DFT results

hybrid DFT (HSE06) predicts that TiS (space group P-62m) has a volume of the conventional unit cell (6 atoms) of 98.84 Å³.

optB88-vdW predicts that ordered Ca0.5Sr0.5HfO3 (space group P4/mmm) has a volume of the conventional unit cell of 137.3 Å³, a number of atoms in the cell of 10 and a volume per atom of 13.73 Å³.

DFT (PBEsol) gives LaZnFeO4 (space group R3m) a volume of the conventional unit cell (hexagonal axes, 21 atoms) of 282.0 Å³ and a volume per atom of 13.43 Å³.

MACE-MPA-0 (machine-learned potential) gives Co4HfZrSi4 (space group Cmmm) a volume of the conventional unit cell of 270.6 Å³ and a number of atoms in the cell of 20.

hybrid DFT (HSE06) gives Mn4GeC2As (space group P-6m2) (remark: doubtful) a volume of the conventional unit cell (Z = 1) of 105.8 Å³.

DFT (r2SCAN) gives Ag4RuO5 (space group P-1) a volume of the conventional unit cell (Z = 2) of 280.6 Å³.

DFT (PBEsol) gives NaBiS2 (space group R-3m) a volume of the conventional unit cell (hexagonal axes, 12 atoms) of 281.5 Å³ and a volume per atom of 23.46 Å³.

SCAN gives CsAuF4 (space group P4/mmm) a volume of the conventional unit cell of 116.4 Å³ and a number of atoms in the cell of 6.